Calculated properties

| compound | symmetry | functional | energy width ΔE of the hyperbolic window [eV] | mean imaginary part of the interband dielectric function from 800 to 2500 nm |
|---|---|---|---|---|
| CaFe₃Ge₂ | P6₃/mmc | DFT-r2SCAN | 0.00 | 27 |
| Th₂Ag | I4/mcm | DFT-r2SCAN | 0.00 | 71 |
| Ag₂Zn₂Al₃ | P2₁/c | DFT-r2SCAN | 0.00 | 76 |
| Ba2Pt6BSb | R-3m | DFT-r2SCAN | 0.00 | 36 |
| YbPtIn4 | Cmcm | DFT-r2SCAN | 0.00 | 45 |
| CaY5Pd6 | Immm | DFT-r2SCAN | 0.00 | 11 |
| Mg2In8Sn | P4/mmm | DFT-r2SCAN | 0.00 | 85 |
| Sc₃NbRh₄ | P4/mmm | DFT-r2SCAN | 0.00 | 43 |
| Ca2Pt3In | R-3m | DFT-r2SCAN | 0.00 | 48 |
| BaCa2La | R3m | DFT-r2SCAN | 0.00 | 31 |
| Ba₂Rh₃InSn₄ | P4̄m2 | DFT-r2SCAN | 0.00 | 31 |
| La₄Ni₂Ag₅ | P2/m | DFT-r2SCAN | 0.00 | 37 |